Simulation summary

At the r2SCAN+rVV10 level, Ga(001) [Cmce]/MgBr2(0001) [P-3m1] (remark: this method failed a lab check: work of separation) shows a separation work of 0.22 J m⁻².

At the r2SCAN+rVV10 level, HfTe5(010) [Cmcm]/Al(110) [Fm-3m] shows a separation work of 0.498 J m⁻², a shortest nearest-neighbour distance across the interface of 2.67 Å and a contact potential difference (CPD) of 0.360 eV.

At the r2SCAN+rVV10 level, Pt3Ge(101) [I4/mcm]/YOF(0001) [R-3m] (remark: this method failed a lab check: work of separation) shows a separation work of 0.49 J m⁻².

According to r2SCAN+rVV10, Cr2AlC(0001) [P6_3/mmc]/GeTe(11-20) [R3m], fit 2 (remark: this method failed a lab check: work of separation) has a separation work of 2.82 J m⁻².

According to r2SCAN+rVV10, R-3m RbDyO2(0001) on Pnma Ca3AsN(110) has a separation work of 0.14 J m⁻², a shortest nearest-neighbour distance across the interface of 4.00 Å and an interface dipole (ID) of -0.52 eV.

At the r2SCAN+rVV10 level, C2/m Nb6C5(11-1) on P-4m2 AlInAs2(100) [zincblende (110)] (remark: this method failed a lab check: work of separation) shows a separation work of 1.99 J m⁻².

At the r2SCAN+rVV10 level, I-42d AgInSe2(110) on P63/mmc WSe2(0001) shows a separation work of 0.228 J m⁻², a shortest nearest-neighbour distance across the interface of 3.28 Å and an interface dipole (ID) of 0.0769 eV.

According to r2SCAN+rVV10, P-1 Te3SeO8(001) on Pbcm CaNb2O4(011) has a separation work of 2.07 J m⁻², a shortest nearest-neighbour distance across the interface of 1.85 Å and an interface dipole (ID) of 0.45 eV.

According to r2SCAN+rVV10, GeSb2Te4(0001) [R-3m]/InN(0001)A [P6_3mc] has a separation work of 1.07 J m⁻² and a shortest nearest-neighbour distance across the interface of 2.03 Å.

At the r2SCAN+rVV10 level, Ga(111) [Cmce]/Hf(0001) [P6_3/mmc] shows a separation work of 3.21 J m⁻², a shortest nearest-neighbour distance across the interface of 2.71 Å and a contact potential difference (CPD) of -0.30 eV.

According to r2SCAN+rVV10, R-3m Bi(0001) on Pm-3m BaMoO3(110) has a separation work of 0.46 J m⁻², a shortest nearest-neighbour distance across the interface of 3.09 Å and a contact potential difference (CPD) of 0.82 eV.

According to r2SCAN+rVV10, Fm-3m NaF(100) on Fm-3m NaI(100) has a separation work of 0.275 J m⁻², a shortest nearest-neighbour distance across the interface of 2.44 Å and an interface dipole (ID) of -1.12 eV.